At the r2SCAN with HSE06 band edges level, a Mg interstitial (Mg_i) in Li2Mg2S3O12 (Pbcn, No. 60) (growth conditions most conducive to defect formation) (remark: further charges may be stable) shows a charge-state +2 formation energy (EF at the VB maximum) of -4.37 eV.
At the DFT (r2SCAN) level, Ga9Pd2Y3 (Immm, No. 71) shows an Y 4d PDOS at EF (states/eV/Y atom) of 0.35, a Pd 4d PDOS at EF (states/eV/Pd atom) of 0.14, a Ga 4s PDOS at EF (states/eV/Ga atom) of 0.037 and a Ga 4p PDOS at EF (states/eV/Ga atom) of 0.099.
At the r2SCAN+rVV10 level, AgYBaS3 (P21/m, No. 11) shows a shear modulus of elasticity of 29.5 GPa, an E-modulus of 74.8 GPa, a Poisson's ratio (μ) of 0.27, a density ρ of 4.78 g cm⁻³, a bulk modulus under hydrostatic loading of 52.0 GPa and an elastic anisotropy index Aᵁ of 0.72.
At the r2SCAN with HSE06 band edges level, an O interstitial (O_i) in stetindite (CeSiO4) shows an E(2+/1+) - E_VBM of 0.49 eV, an E_CBM - E(2+/1+) of 2.69 eV, an E(1+/0) - E_VBM of 1.02 eV, a donor ionization energy (1+/0) of 2.16 eV and an E(0/2−) - E_VBM of 2.84 eV.